Calculated properties

| formula | symmetry | functional | result |
|---|---|---|---|
| RaPb2O2Te | P21/m | r2SCAN+rVV10 | distance between the nearest lead and oxygen atoms 2.19 Å; distance between the nearest radium and oxygen atoms 2.72 Å; distance between the nearest lead and tellurium atoms 3.10 Å |
| V4Cr3Ga | P4/mmm | DFT (r2SCAN) | distance between the nearest vanadium and chromium atoms 2.52 Å; distance between the nearest vanadium and gallium atoms 2.60 Å |
| RbNpF6 | R-3 | r2SCAN+U | distance between the nearest neptunium and fluorine atoms 2.07 Å; distance between the nearest rubidium and fluorine atoms 2.95 Å |
| Sn6PtSb | C2/m, no. 12 | DFT (r2SCAN) | distance between the nearest platinum and tin atoms 2.65 Å; shortest Sn–Sn bond length 2.91 Å; distance between the nearest tin and antimony atoms 3.00 Å |
| Na2Hg(CO3)2 | R-3 | DFT (r2SCAN) | distance between the nearest carbon and oxygen atoms 1.29 Å; distance between the nearest sodium and oxygen atoms 2.30 Å; distance between the nearest mercury and oxygen atoms 2.37 Å |
| Ga3ZnBa | I4mm, no. 107 | DFT (r2SCAN) | distance between the nearest zinc and gallium atoms 2.63 Å; distance between the nearest barium and gallium atoms 3.44 Å |
| C12H9Br2IN2Zn | P-1 | r2SCAN+rVV10 | distance between the nearest hydrogen and carbon atoms 1.08 Å; distance between the nearest nitrogen and carbon atoms 1.29 Å; shortest C–C bond length 1.38 Å; distance between the nearest nitrogen and zinc atoms 2.05 Å; distance between the nearest carbon and iodine atoms 2.10 Å; distance between the nearest zinc and bromine atoms 2.34 Å |
| InBa4Si | P-1, no. 2 | DFT (r2SCAN) | shortest Si–Si bond length 2.48 Å; distance between the nearest barium and silicon atoms 3.36 Å; distance between the nearest barium and indium atoms 3.66 Å |
| wittichenite-type Cu3SbS3 | - | DFT (r2SCAN) | distance between the nearest copper and sulfur atoms 2.23 Å; distance between the nearest antimony and sulfur atoms 2.48 Å |
| Mg3Mn3O10B2 | P1, no. 1 | r2SCAN+U | distance between the nearest boron and oxygen atoms 1.37 Å; distance between the nearest manganese and oxygen atoms 1.90 Å; distance between the nearest magnesium and oxygen atoms 2.00 Å |
| Mn2Se3 | C2/m | DFT (r2SCAN) | distance between the nearest manganese and selenium atoms 2.51 Å |
| RhTeS | P213, no. 198 | DFT (r2SCAN) | distance between the nearest rhodium and sulfur atoms 2.49 Å; distance between the nearest tellurium and sulfur atoms 2.57 Å |
| C4H2Cl2O3 | P-1, no. 2 | r2SCAN+rVV10 | distance between the nearest hydrogen and oxygen atoms 0.98 Å; distance between the nearest carbon and hydrogen atoms 1.09 Å; distance between the nearest carbon and oxygen atoms 1.21 Å; shortest C–C bond length 1.34 Å; distance between the nearest carbon and chlorine atoms 1.68 Å |
| TiNi4Zn | F-43m | DFT (r2SCAN) | shortest Ni–Ni bond length 2.32 Å; distance between the nearest nickel and zinc atoms 2.73 Å; distance between the nearest titanium and nickel atoms 2.73 Å |
| Sn2Se3 | R-3c | r2SCAN+rVV10 | distance between the nearest tin and selenium atoms 2.77 Å |
| GaCsH | C2/m, no. 12 | r2SCAN+rVV10 | distance between the nearest gallium and hydrogen atoms 1.64 Å; distance between the nearest cesium and hydrogen atoms 3.10 Å |
| NbScB4 | P6/mmm, no. 191 | DFT (r2SCAN) | shortest B–B bond length 1.78 Å; distance between the nearest niobium and boron atoms 2.46 Å; distance between the nearest scandium and boron atoms 2.51 Å |
| Ru3Ti2Sb2 | R3m, no. 160 | DFT (r2SCAN) | distance between the nearest ruthenium and antimony atoms 2.62 Å; distance between the nearest titanium and ruthenium atoms 2.63 Å |
| GaCu2Ac3O9 | P-3m1, no. 164 | DFT (r2SCAN) | distance between the nearest copper and oxygen atoms 1.96 Å; distance between the nearest gallium and oxygen atoms 1.96 Å; distance between the nearest actinium and oxygen atoms 2.77 Å |
| C20H10F6 | C2/c, no. 15 | r2SCAN+rVV10 | distance between the nearest carbon and hydrogen atoms 1.08 Å; distance between the nearest carbon and fluorine atoms 1.33 Å; shortest C–C bond length 1.37 Å |
| RhNiNaCl6 | P-31c, no. 163 | r2SCAN+U | distance between the nearest rhodium and chlorine atoms 2.35 Å; distance between the nearest nickel and chlorine atoms 2.41 Å; distance between the nearest sodium and chlorine atoms 2.81 Å |
| Ir2NbHfCa | I-4m2, no. 119 | DFT (r2SCAN) | shortest Ir–Ir bond length 2.56 Å; distance between the nearest hafnium and iridium atoms 2.63 Å; distance between the nearest niobium and iridium atoms 2.63 Å; distance between the nearest calcium and iridium atoms 3.41 Å |
| CuPtYLa | Amm2, no. 38 | DFT (r2SCAN) | distance between the nearest platinum and copper atoms 2.78 Å; distance between the nearest yttrium and copper atoms 2.96 Å; distance between the nearest lanthanum and platinum atoms 3.00 Å |
| CsPb(CO3)2 | C2/c | DFT (r2SCAN) | distance between the nearest carbon and oxygen atoms 1.27 Å; distance between the nearest lead and oxygen atoms 2.36 Å; distance between the nearest cesium and oxygen atoms 3.04 Å |
| ReNa2Cl6 | R-3, no. 148 | r2SCAN+rVV10 | distance between the nearest rhenium and chlorine atoms 2.37 Å; distance between the nearest sodium and chlorine atoms 2.76 Å |
| BiCaLi | P-62m, no. 189 | r2SCAN+rVV10 | distance between the nearest lithium and bismuth atoms 2.94 Å; distance between the nearest calcium and bismuth atoms 3.25 Å |
| Y3Pd12Cu | P4/mmm | DFT (r2SCAN) | distance between the nearest palladium and copper atoms 2.70 Å; shortest Pd–Pd bond length 2.70 Å; distance between the nearest yttrium and palladium atoms 2.88 Å |
| Ga2AgMg3Y3 | P-62m, no. 189 | DFT (r2SCAN) | distance between the nearest magnesium and silver atoms 2.83 Å; distance between the nearest magnesium and gallium atoms 2.84 Å; distance between the nearest yttrium and gallium atoms 3.10 Å |
| FeNbSi | Cmcm, no. 63 | DFT (r2SCAN) | distance between the nearest iron and silicon atoms 2.37 Å; distance between the nearest niobium and silicon atoms 2.60 Å |
| Ru5NiHf6 | Immm, no. 71 | DFT (r2SCAN) | distance between the nearest hafnium and nickel atoms 2.78 Å; distance between the nearest hafnium and ruthenium atoms 2.79 Å |
| GaSc4S3 | I4/mmm, no. 139 | DFT (r2SCAN) | distance between the nearest scandium and sulfur atoms 2.64 Å; distance between the nearest scandium and gallium atoms 2.65 Å |
| Ag2Zn | I4/mmm | DFT (r2SCAN) | distance between the nearest silver and zinc atoms 2.70 Å |